We ran r²SCAN on Zr3NiCu2 (space group Cmmm) and found that its unit-cell volume (Z = 2) is 203.8 Å³. We ran HISS on Sn4GeTe5 (space group I4) and found that its volume of the unit cell (20 atoms) is 628.0 Å³.